Simulation summary

- Ta₄FeP in P4/mcc, biaxially strained by +2.4% in the (001) plane, cell otherwise fixed: PBEsol+DMFT electronic specific heat coefficient C_el/T 13.002 mJ/(mol K²)